Calculated properties

Task: estimate the r2SCAN+rVV10 result for the (0 1 1) GePd5 surface (space group C2/m).
Answer: work function 4.88 eV

Q: What does vdW-DF3-opt1 give for the (0 1 0) Au2Cu3Pt2 surface (space group P-1) (thickness t = 10.7 Å)?
A: The work function is 5.42 eV.

Task: estimate the r²SCAN result for the (210) surface of VCoP (space group Pnma).
Answer: work function 4.51 eV

Task: estimate the r²SCAN result for the (11-20) Co3Mo2Si surface (space group P63/mmc).
Answer: work function 4.40 eV

Task: estimate the PBEsol result for the (1 1 0) Ba5Ca surface (space group P4/mmm) (thickness t = 10.3 Å).
Answer: work function 2.49 eV

Q: What does r²SCAN give for the (1 1 2) Cu2Si2Y surface (space group I4/mmm)?
A: The work function is 4.37 eV.

Task: estimate the r²SCAN result for the (110) surface of Pr3InO (space group Pm-3m) (ending in 2 Pr over PrInO).
Answer: work function 2.70 eV

Task: estimate the r²SCAN result for the (203) surface of TaIr4Si (space group P21/m).
Answer: work function 5.21 eV

Task: estimate the SOGGA result for the (10-10) surface of Zr2Ge (space group P-62m) (6.4 Å film).
Answer: work function 3.72 eV

Task: estimate the r²SCAN result for the (101) surface of MnNi4 (space group I4/m) (ending in half a plane of Mn over Ni).
Answer: work function 4.06 eV

Q: What does PBEsol give for a (010)-oriented film of B2CaIr2 (ca. 9 Å thick)?
A: The work function is 4.53 eV.

Task: estimate the HSE06 result for the (0 0 1) NiRhY4 surface (space group C2/c) (thickness t = 7.6 Å).
Answer: work function 3.24 eV

Q: What does rMS-RPBEl give for the (110) surface of ScIrGa2 (space group Cmcm) (3.8 Å film)?
A: The work function is 3.63 eV.

Q: What does r²SCAN give for the (10-12) surface of SrAl12O19 (space group P63/mmc) (ending in half a plane of Al over AlO)?
A: The work function is 4.97 eV.

Q: What does r²SCAN give for the (1 0 0) Ge2MgTb2 surface (space group P4/mbm)?
A: The work function is 3.86 eV.

Task: estimate the r²SCAN result for the (10-10) CaCu5-type Pt5Sr surface (Pt termination above 2 Pt).
Answer: work function 5.68 eV

Q: What does rev-vdW-DF2 give for an atomically thin sheet of niobium(IV) sulfide (space group R-3m) (1L)?
A: The work function is 5.52 eV.

Task: estimate the r²SCAN result for the (001) surface of LaCuZn2 (space group Cmcm) (ending in half a plane of Zn over Zn).
Answer: work function 3.95 eV

Task: estimate the r2SCAN+rVV10 result for the (0001) surface of Sr8AuN4 (space group R-3m) (ending in 4 Sr over 4 N).
Answer: work function 3.35 eV

Q: What does r²SCAN give for the (10-10) surface of NiAuGe2 (space group P-3m1) (no spin)?
A: The work function is 4.76 eV.

Task: estimate the r²SCAN result for the (10-10) surface of YMgTl (space group P-62m) (ending in YMgTl over Mg).
Answer: work function 3.62 eV

Task: estimate the HSE06 result for the (11-20) NiO2Pt surface (space group R-3m) (thickness t = 4.3 Å) (remark: not the ground state; doubtful).
Answer: work function 4.89 eV

Q: What does r²SCAN give for the (0 0 1) Ag2AuY3 surface (space group P4/mmm) (Ag termination above Y)?
A: The work function is 4.03 eV.

Task: estimate the r²SCAN result for the (1 0 0) HfO4W surface (space group P4/nmm) (thickness t = 7.1 Å) (remark: doubtful: the cells may differ in a second way, such as a distortion that only some of them made, so their differences needn't come from the stated change).
Answer: work function 3.54 eV

Task: estimate the r²SCAN result for the (11-20) AuGaMg surface (space group P-62m) (a half layer of Ga termination above 2 Mg).
Answer: work function 3.51 eV

Task: estimate the r²SCAN result for the (1 1 2) GeLaPt surface (space group I41md) (Ge termination above La).
Answer: work function 3.80 eV

Task: estimate the BEEF-vdW result for the (0 0 1) Nb5Ru6Ta surface (space group Immm) (thickness t = 12.6 Å).
Answer: work function 4.62 eV

Q: What does r²SCAN give for the (1 1 0) surface plane of gersdorffite (nickel arsenide sulfide) (space group P213) (S termination above Ni2AsS)?
A: The work function is 5.18 eV.

Q: What does HSE06 give for the (1 0 0) InSY3 surface (space group Cmcm) (thickness t = 7.8 Å)?
A: The work function is 2.96 eV.

Task: estimate the PBEsol+SOC result for a (0001)-oriented film of Ni3Rh2 (slab thickness ca. 10 Å, Miller indices {111} referred to the underlying cubic lattice).
Answer: work function 5.04 eV

Task: estimate the HSE06 result for the (10-11) Al2HfSc4 surface (space group R-3m) (thickness t = 8.2 Å).
Answer: work function 2.82 eV

Q: What does r2SCAN+rVV10 give for the (1 0 3) BiSr2 surface (space group I4/mmm) (Sr termination above Sr and Bi)?
A: The work function is 2.74 eV.